Calculated properties

Cu1 P2 Se1 (Pbca)
functional: r2SCAN+rVV10
layer thickness d (between outermost atomic centres): 6.04 angstrom
layer strain upon isolation from the bulk: -0.3 %
interlayer distance in the bulk crystal: 8.32 angstrom
min. interlayer contact length: 3.63 angstrom

Sc2 Se3 (R-3m)
functional: r2SCAN+rVV10
layer thickness d (between outermost atomic centres): 6.23 angstrom
layer strain upon isolation from the bulk: 0.0 %
interlayer distance in the bulk crystal: 9.37 angstrom
min. interlayer contact length: 3.85 angstrom

ordered SnTe₀.₅Se₁.₅ (Pm)
functional: r2SCAN+rVV10
layer thickness d (between outermost atomic centres): 3.38 angstrom
interlayer distance in the bulk crystal: 6.37 angstrom
min. interlayer contact length: 3.76 angstrom